Simulation summary

At the HSE level, Ba2MnB2O6 (C2/m) (remark: not the ground state) shows a separation of the closest pair of atoms of 1.375 Å. According to r²SCAN, Ca3Ni2Sn4 (C2/m) has a separation of the closest pair of atoms of 2.512 Å. At the r²SCAN level, Pt2Ni8Ga (C2/m) shows a separation of the closest pair of atoms of 2.459 Å. At the HSE level, BaWN3 (C2/m) shows a separation of the closest pair of atoms of 1.317 Å.